According to MACE-MPA-0 (machine-learned potential), NbPt2 (Immm) has a unit cell volume of 97.72 Å³ and a number of formula units Z of 2.